Computed values

crystal & space group & system & method & remark & result \\
\hline
InAl2Sb3 & Cc & holes & HSE06+SOC & - & maximum PF/τ at room temperature 5.6 ×10¹⁰ W/(m K² s); maximum PF/τ at 600 K 15 ×10¹⁰ W/(m K² s); maximum PF/τ at 900 K 30 ×10¹⁰ W/(m K² s) \\
SrAg$_{2}$MgF$_{6}$ & P2$_{1}$/c, No. 14 & p-type transport & r²SCAN+SOC & The holes are so heavy that they may hop rather than move in bands, which the calculation assumes & maximum PF/τ at room temperature 6.7 ×10¹⁰ W/(m K² s); maximum PF/τ at 600 K 5.5 ×10¹⁰ W/(m K² s); maximum PF/τ at 900 K 4.5 ×10¹⁰ W/(m K² s) \\
Ba2DyBiO6 & Fm-3m & electrons & HSE06 & - & largest ratio of power factor to scattering time at room temperature with a thermopower of at least 100 μV/K in magnitude 9.3 ×10¹⁰ W/(m K² s) \\
cubic Na3Sb & Fm-3m & holes & HSE06+SOC & - & maximum PF/τ at room temperature 9.2 ×10¹⁰ W/(m K² s); maximum PF/τ at 600 K 32 ×10¹⁰ W/(m K² s); maximum PF/τ at 900 K 58 ×10¹⁰ W/(m K² s) \\
Ag$_{2}$In$_{2}$Te$_{3}$Se & C2, No. 5 & p-type transport & r²SCAN+SOC & The undoped crystal's own electrons and holes change the coefficient by 10 μV/K or more up to 10¹⁸ per cm³ at 600 K and up to 10¹⁹ at 900 K, and the second set's often at heavier doping and lower temperature too. Those values, of which some even have their sign reversed, hang on the gap, and on giving electrons and holes the same relaxation time. r2SCAN usually makes a gap too narrow. HSE06 gives these bands a gap of 0.79 eV & maximum PF/τ at room temperature 5.4 ×10¹⁰ W/(m K² s); maximum PF/τ at 600 K 17 ×10¹⁰ W/(m K² s); maximum PF/τ at 900 K 30 ×10¹⁰ W/(m K² s) \\
Sr$_{2}$ZnP$_{2}$ & Cmc2$_{1}$, No. 36 & conduction electrons & r²SCAN+SOC & - & maximum PF/τ at room temperature 6.7 ×10¹⁰ W/(m K² s); maximum PF/τ at 600 K 19 ×10¹⁰ W/(m K² s); maximum PF/τ at 900 K 34 ×10¹⁰ W/(m K² s) \\
Cu$_{3}$TaSe$_{2}$S$_{2}$ & Cmm2, No. 35 & p-type transport & HSE06+SOC & - & largest ratio of power factor to scattering time at room temperature with a thermopower of at least 100 μV/K in magnitude 12 ×10¹⁰ W/(m K² s) \\
Hf$_{2}$ZrNi$_{4}$Bi$_{2}$Sb$_{2}$ & I$\bar{4}$2m, No. 121 & conduction electrons & r²SCAN+SOC & The undoped crystal's own electrons and holes change the coefficient by 10 μV/K or more up to 10¹⁸ per cm³ at 600 K and up to 10¹⁹ at 900 K, and the second set's often at heavier doping and lower temperature too. Those values hang on the gap, and on giving electrons and holes the same relaxation time. HSE06 gives these bands a gap of 0.61 eV & maximum PF/τ at room temperature 13 ×10¹⁰ W/(m K² s); maximum PF/τ at 600 K 43 ×10¹⁰ W/(m K² s); maximum PF/τ at 900 K 74 ×10¹⁰ W/(m K² s) \\